Simulation summary

Al$_{5}$Co$_{4}$Fe (space group No. 123); r²SCAN; 50 K vibrational entropy: 5 J/(mol K); 100 K vibrational entropy: 36 J/(mol K); 200 K vibrational entropy: 130 J/(mol K); 298 K vibrational entropy: 209 J/(mol K); 600 K vibrational entropy: 369 J/(mol K); 1000 K vibrational entropy: 493 J/(mol K)
YbTlS$_{2}$ (space group No. 166); r²SCAN; 50 K vibrational entropy: 33.6 J/(mol K); 100 K vibrational entropy: 72.8 J/(mol K); 200 K vibrational entropy: 129.2 J/(mol K); 298 K vibrational entropy: 166.4 J/(mol K); 600 K vibrational entropy: 234.4 J/(mol K); 1000 K vibrational entropy: 285.2 J/(mol K)
cubic rubidium hexafluorogermanate (Rb2GeF6); r²SCAN; 50 K vibrational entropy: 45.0 J/(mol K); 100 K vibrational entropy: 107.1 J/(mol K); 200 K vibrational entropy: 202.5 J/(mol K); 298 K vibrational entropy: 273.6 J/(mol K); 600 K vibrational entropy: 415.8 J/(mol K); 1000 K vibrational entropy: 527.4 J/(mol K)
RhBiS (space group No. 198); r²SCAN; 50 K vibrational entropy: 9.0 J/(mol K); 100 K vibrational entropy: 30.3 J/(mol K); 200 K vibrational entropy: 67.8 J/(mol K); 298 K vibrational entropy: 94.5 J/(mol K); 600 K vibrational entropy: 144.6 J/(mol K); 1000 K vibrational entropy: 182.4 J/(mol K)
Zr2N2S (space group P-3m1); r²SCAN; 50 K vibrational entropy: 4.0 J/(mol K); 100 K vibrational entropy: 21.0 J/(mol K); 200 K vibrational entropy: 62.0 J/(mol K); 298 K vibrational entropy: 97.5 J/(mol K); 600 K vibrational entropy: 173.0 J/(mol K); 1000 K vibrational entropy: 234.0 J/(mol K)
BeGeN2 (space group Pna21); r²SCAN; 50 K vibrational entropy: 0.8 J/(mol K); 100 K vibrational entropy: 5.6 J/(mol K); 200 K vibrational entropy: 22.0 J/(mol K); 298 K vibrational entropy: 40.8 J/(mol K); 600 K vibrational entropy: 92.0 J/(mol K); 1000 K vibrational entropy: 138.0 J/(mol K)
BaAsF$_{5}$ (space group No. 57); r²SCAN; 50 K vibrational entropy: 27.3 J/(mol K); 100 K vibrational entropy: 74.2 J/(mol K); 200 K vibrational entropy: 153.3 J/(mol K); 298 K vibrational entropy: 211.4 J/(mol K); 600 K vibrational entropy: 325.5 J/(mol K); 1000 K vibrational entropy: 412.3 J/(mol K)
gamma-sodium ferrite (NaFeO2); r2SCAN+U; 50 K vibrational entropy: 6.8 J/(mol K); 100 K vibrational entropy: 23.6 J/(mol K); 200 K vibrational entropy: 59.2 J/(mol K); 298 K vibrational entropy: 88.0 J/(mol K); 600 K vibrational entropy: 149.2 J/(mol K); 1000 K vibrational entropy: 198.4 J/(mol K); vs expt.: NaFeO2 (phase not stated): standard entropy 88.3 J/(mol K) (298 K)
SrCr2F6 (space group C2/m); r2SCAN+U; 50 K vibrational entropy: 28.8 J/(mol K); 100 K vibrational entropy: 82.8 J/(mol K); 200 K vibrational entropy: 180.9 J/(mol K); 298 K vibrational entropy: 254.7 J/(mol K); 600 K vibrational entropy: 400.5 J/(mol K); 1000 K vibrational entropy: 512.1 J/(mol K)
BaPdSe$_{2}$O$_{6}$ (space group No. 15); r²SCAN; 50 K vibrational entropy: 37 J/(mol K); 100 K vibrational entropy: 93 J/(mol K); 200 K vibrational entropy: 186 J/(mol K); 298 K vibrational entropy: 257 J/(mol K); 600 K vibrational entropy: 407 J/(mol K); 1000 K vibrational entropy: 528 J/(mol K)
LaOSe (space group No. 64); r²SCAN; 50 K vibrational entropy: 11.1 J/(mol K); 100 K vibrational entropy: 33.0 J/(mol K); 200 K vibrational entropy: 69.6 J/(mol K); 298 K vibrational entropy: 95.4 J/(mol K); 600 K vibrational entropy: 145.2 J/(mol K); 1000 K vibrational entropy: 182.7 J/(mol K)
In$_{4}$MnMgSe$_{8}$ (space group No. 160); r2SCAN+rVV10; 50 K vibrational entropy: 80 J/(mol K); 100 K vibrational entropy: 213 J/(mol K); 200 K vibrational entropy: 412 J/(mol K); 298 K vibrational entropy: 543 J/(mol K); 600 K vibrational entropy: 781 J/(mol K); 1000 K vibrational entropy: 958 J/(mol K)
Al$_{8}$Mo$_{3}$ (space group No. 12); r²SCAN; 50 K vibrational entropy: 7 J/(mol K); 100 K vibrational entropy: 44 J/(mol K); 200 K vibrational entropy: 148 J/(mol K); 298 K vibrational entropy: 235 J/(mol K); 600 K vibrational entropy: 412 J/(mol K); 1000 K vibrational entropy: 549 J/(mol K)
La3SbO7 (space group Cmcm); r²SCAN; 50 K vibrational entropy: 23 J/(mol K); 100 K vibrational entropy: 74 J/(mol K); 200 K vibrational entropy: 175 J/(mol K); 298 K vibrational entropy: 257 J/(mol K); 600 K vibrational entropy: 428 J/(mol K); 1000 K vibrational entropy: 563 J/(mol K)
nickelaustinite CaNiAsO$_{5}$H; r2SCAN+U; 50 K vibrational entropy: 7.2 J/(mol K); 100 K vibrational entropy: 35.1 J/(mol K); 200 K vibrational entropy: 98.1 J/(mol K); 298 K vibrational entropy: 153.9 J/(mol K); 600 K vibrational entropy: 277.2 J/(mol K); 1000 K vibrational entropy: 380.7 J/(mol K)
BaAl2SnS6 (space group C2/c); r2SCAN+rVV10; 50 K vibrational entropy: 31 J/(mol K); 100 K vibrational entropy: 92 J/(mol K); 200 K vibrational entropy: 204 J/(mol K); 298 K vibrational entropy: 287 J/(mol K); 600 K vibrational entropy: 449 J/(mol K); 1000 K vibrational entropy: 574 J/(mol K)
InMn$_{2}$AgS$_{4}$ (space group No. 121); r²SCAN; 50 K vibrational entropy: 44.0 J/(mol K); 100 K vibrational entropy: 104.0 J/(mol K); 200 K vibrational entropy: 203.2 J/(mol K); 298 K vibrational entropy: 273.6 J/(mol K); 600 K vibrational entropy: 406.4 J/(mol K); 1000 K vibrational entropy: 507.2 J/(mol K)
C$_{2}$H$_{6}$N$_{4}$O$_{4}$PRb (space group No. 43); r2SCAN+rVV10; 50 K vibrational entropy: 27 J/(mol K); 100 K vibrational entropy: 77 J/(mol K); 200 K vibrational entropy: 164 J/(mol K); 298 K vibrational entropy: 238 J/(mol K); 600 K vibrational entropy: 418 J/(mol K); 1000 K vibrational entropy: 590 J/(mol K)
CsMgBr3 (space group P6_3/mmc, no. 194); r2SCAN+rVV10; 50 K vibrational entropy: 48.0 J/(mol K); 100 K vibrational entropy: 105.5 J/(mol K); 200 K vibrational entropy: 180.0 J/(mol K); 298 K vibrational entropy: 227.5 J/(mol K); 600 K vibrational entropy: 313.0 J/(mol K); 1000 K vibrational entropy: 376.5 J/(mol K)
VLiO$_{2}$ (space group No. 12); r2SCAN+U; 50 K vibrational entropy: 1.2 J/(mol K); 100 K vibrational entropy: 8.8 J/(mol K); 200 K vibrational entropy: 35.6 J/(mol K); 298 K vibrational entropy: 62.4 J/(mol K); 600 K vibrational entropy: 122.0 J/(mol K); 1000 K vibrational entropy: 170.8 J/(mol K)
TiMg$_{3}$SrN$_{4}$ (space group No. 8); r²SCAN; 50 K vibrational entropy: 7.2 J/(mol K); 100 K vibrational entropy: 32.4 J/(mol K); 200 K vibrational entropy: 97.2 J/(mol K); 298 K vibrational entropy: 156.6 J/(mol K); 600 K vibrational entropy: 289.8 J/(mol K); 1000 K vibrational entropy: 398.7 J/(mol K)
Ba$_{6}$TeSe$_{3}$S$_{2}$ (space group No. 12); r2SCAN+rVV10; 50 K vibrational entropy: 88 J/(mol K); 100 K vibrational entropy: 229 J/(mol K); 200 K vibrational entropy: 415 J/(mol K); 298 K vibrational entropy: 530 J/(mol K); 600 K vibrational entropy: 737 J/(mol K); 1000 K vibrational entropy: 889 J/(mol K)
Ag$_{3}$Rb$_{3}$P$_{2}$ (space group No. 166); r2SCAN+rVV10; 50 K vibrational entropy: 73.6 J/(mol K); 100 K vibrational entropy: 164.0 J/(mol K); 200 K vibrational entropy: 281.6 J/(mol K); 298 K vibrational entropy: 356.8 J/(mol K); 600 K vibrational entropy: 492.8 J/(mol K); 1000 K vibrational entropy: 594.4 J/(mol K)
W$_{2}$AgYO$_{8}$ (space group No. 12); r²SCAN; 50 K vibrational entropy: 30 J/(mol K); 100 K vibrational entropy: 84 J/(mol K); 200 K vibrational entropy: 186 J/(mol K); 298 K vibrational entropy: 269 J/(mol K); 600 K vibrational entropy: 445 J/(mol K); 1000 K vibrational entropy: 590 J/(mol K)